r²SCAN gives NaLa8LuSi6O26 (P3) a unit cell volume (42 atoms) of 577.5 Å³.
r²SCAN predicts that Rh2Ta (Pnma) has a unit cell volume (12 atoms) of 181.3 Å³.
r2SCAN+rVV10 predicts that Mn15Sr8NaSb16 (Cm) has a unit cell volume (80 atoms) of 2243 Å³.
r²SCAN predicts that MgAgPO4 (I-4) has a unit cell volume of 201.2 Å³ and a number of formula units Z of 2.
r2SCAN+rVV10 predicts that C12H12N4S2 (P-1) has a unit cell volume of 608.4 Å³, a number of formula units Z of 2 and a volume per atom of 10.14 Å³.
GGA-PBEsol gives FeSc3C4 (Immm) a unit cell volume (Z = 2) of 173.1 Å³.
MACE-MPA-0 (machine-learned potential) predicts that stannic oxide (P3_221) has a unit cell volume of 174.2 Å³, a number of formula units Z of 3 and a volume per atom of 19.35 Å³.
r²SCAN predicts that Al2FeZr4 (Cmmm) has a unit cell volume of 269.1 Å³ and a number of atoms in the cell of 14.
r²SCAN gives Ce2AgAuSn2 (P3m1) a unit cell volume (Z = 1) of 153.9 Å³ and a volume per atom of 25.65 Å³.
HSE predicts that tripotassium hexafluoroaluminate (I4/m) has a unit cell volume of 315.6 Å³ and a number of atoms in the cell of 20.
r²SCAN predicts that Ti2NpO6 (C2/m) has a unit cell volume of 222.8 Å³ and a number of formula units Z of 2.
AM05 predicts that zinc dioxide (Pa-3) has a unit cell volume of 116.1 Å³ and a number of formula units Z of 4.
GGA-PBE gives CuCo2S4 (Fd-3m) a unit cell volume of 851.6 Å³ and a number of atoms in the cell of 56.
GGA-PBEsol gives Mg2Cd4STe5 (P3m1) a unit cell volume (12 atoms) of 384.8 Å³.
GGA-PBEsol gives Al2GaIn2N5 (F222) (remark: doubtful: it relaxed to a cell whose proportions differ from the given one's by over 8%) a unit cell volume of 499.6 Å³, a number of formula units Z of 4 and a volume per atom of 12.49 Å³.
GGA-PBEsol gives CdNaRbO2 (C2/c) a unit cell volume of 358.9 Å³ and a number of formula units Z of 4.